DFT results

Compound & Space group & Functional & Result & observed \\
\hline
Bi2MgIrO6 & P2_1/c & DFT (r2SCAN) & ΔE_hull 54 meV per atom; cohesive energy of the solid 4.52 eV/atom; density of states at the Fermi level 0.10 per eV per atom; bare Sommerfeld coefficient 2.4 mJ/(mol K²); D_calc 9.69 g/cm^3; formation energy with SOC -1.394 eV/atom & - \\
Pd6PtAg2 & C2/m & DFT (r2SCAN) & ΔE_hull 20 meV per atom; cohesive energy of the solid 4.03 eV/atom; density of states at the Fermi level 1.10 per eV per atom; bare Sommerfeld coefficient 23.40 mJ/(mol K²); D_calc 12.54 g/cm^3; formation energy with SOC -0.031 eV/atom & - \\
Sc4RuAl3 & P4/mmm & DFT (r2SCAN) & ΔE_hull 2 meV per atom; cohesive energy of the solid 4.71 eV/atom; density of states at the Fermi level 0.33 per eV per atom; bare Sommerfeld coefficient 6.24 mJ/(mol K²); D_calc 4.06 g/cm^3 & - \\
Ti3RhPtIn3 & P-6 & DFT (r2SCAN) & ΔE_hull 2 meV per atom; cohesive energy of the solid 4.64 eV/atom; density of states at the Fermi level 0.47 per eV per atom; bare Sommerfeld coefficient 8.80 mJ/(mol K²); D_calc 9.15 g/cm^3; formation energy with SOC -0.595 eV/atom & - \\
CsRhGe & P4/nmm & r2SCAN+rVV10 & ΔE_hull 0.0 meV per atom; cohesive energy of the solid 3.98 eV/atom; density of states at the Fermi level 0.38 per eV per atom; bare Sommerfeld coefficient 2.70 mJ/(mol K²); D_calc 4.85 g/cm^3 & - \\
YRuAl11 & C2/m & DFT (r2SCAN) & ΔE_hull 62 meV per atom; cohesive energy of the solid 4.13 eV/atom; density of states at the Fermi level 0.37 per eV per atom; bare Sommerfeld coefficient 11.4 mJ/(mol K²); D_calc 3.75 g/cm^3 & - \\
Mn5C2 & C2/c & DFT (r2SCAN) & ΔE_hull 78 meV per atom; cohesive energy of the solid 4.48 eV/atom; density of states at the Fermi level 0.37 per eV per atom; bare Sommerfeld coefficient 6.09 mJ/(mol K²); D_calc 6.85 g/cm^3 & density = 7.36 g/cm³ (X-ray) \\
Nb5Ga2Ge & I4/mcm & DFT (r2SCAN) & ΔE_hull 32 meV per atom; cohesive energy of the solid 5.66 eV/atom; density of states at the Fermi level 0.72 per eV per atom; bare Sommerfeld coefficient 13.60 mJ/(mol K²); D_calc 8.37 g/cm^3 & - \\